[r2SCAN meta-GGA] Mg8AgZn2 in C2/m: plasma frequency ωp = 6.10 eV, rms Fermi velocity ⟨v_F²⟩^(1/2) = 9.61 ×10⁵ m/s, resistivity–mean free path product (ρλ) = 13.4 ×10⁻¹⁶ Ω m², lowest plasma frequency ωp = 5.70 eV, max. plasma freq. = 6.57 eV, resistivity scaling figure of merit ρλ for the best axis = 11.8 ×10⁻¹⁶ Ω m²
[r2SCAN meta-GGA] LaW2Ge2C in P4/mmm: plasma frequency ωp = 3.82 eV, rms Fermi velocity ⟨v_F²⟩^(1/2) = 5.10 ×10⁵ m/s, resistivity–mean free path product (ρλ) = 18.1 ×10⁻¹⁶ Ω m², lowest plasma frequency ωp = 3.00 eV, max. plasma freq. = 4.17 eV, resistivity scaling figure of merit ρλ for the best axis = 15.7 ×10⁻¹⁶ Ω m²
[r2SCAN meta-GGA] VPd5Pt4 in C2/m: plasma frequency ωp = 3.91 eV, rms Fermi velocity ⟨v_F²⟩^(1/2) = 3.13 ×10⁵ m/s, resistivity–mean free path product (ρλ) = 11.6 ×10⁻¹⁶ Ω m², lowest plasma frequency ωp = 2.67 eV, max. plasma freq. = 5.12 eV, resistivity scaling figure of merit ρλ for the best axis = 7.65 ×10⁻¹⁶ Ω m²
[r2SCAN meta-GGA] CaNi2Rh3 in P6/mmm: plasma frequency ωp = 4.97 eV, rms Fermi velocity ⟨v_F²⟩^(1/2) = 3.82 ×10⁵ m/s, resistivity–mean free path product (ρλ) = 8.38 ×10⁻¹⁶ Ω m², lowest plasma frequency ωp = 4.27 eV, max. plasma freq. = 5.29 eV, resistivity scaling figure of merit ρλ for the best axis = 8.01 ×10⁻¹⁶ Ω m²